Computed values

r²SCAN+rVV10 shifted to the HSE06 gap predicts that Cs2PbCl3F in Immm has a long-wavelength limit of the optical refractive index n_∞ of 1.75, an ion-clamped dielectric constant of 3.06, a refractive index at a wavelength of 589 nm of 1.80, a birefringence in the long-wavelength limit of 0.136, a 589 nm birefringence of 0.171 and a constringence of 21. r²SCAN shifted to the HSE06 gap gives In2AlP3 in I-4m2 a long-wavelength limit of the optical refractive index n_∞ of 2.90, an ion-clamped dielectric constant of 8.41, a refractive index at a wavelength of 589 nm of 3.29, a birefringence in the long-wavelength limit of 0.020, a 589 nm birefringence of 0.061 and a direct absorption onset at α = 1 μm⁻¹ of 2.15 eV. r²SCAN+rVV10 shifted to the HSE06 gap predicts that arsenious oxide in P21 has a long-wavelength limit of the optical refractive index n_∞ of 1.93, an ion-clamped dielectric constant of 3.72, a refractive index at a wavelength of 589 nm of 1.97, a birefringence in the long-wavelength limit of 0.102, a 589 nm birefringence of 0.116 and a constringence of 28. In the lab, As2O3 (claudetite, P21/c) shows a size of the birefringence of 0.14 (greatest minus least index). In the lab, As2O3 (isotropic, octahedral form, Fd-3m) shows a refractive index of 1.755 (at 589 nm, made by sublimation). r²SCAN+U shifted to the HSE06 gap gives Li4FeGeO6 in C2 a long-wavelength limit of the optical refractive index n_∞ of 2.18, an ion-clamped dielectric constant of 4.74, a refractive index at a wavelength of 589 nm of 2.07, a birefringence in the long-wavelength limit of 0.327, a 589 nm birefringence of 0.681 and a direct absorption onset at α = 1 μm⁻¹ of 1.82 eV.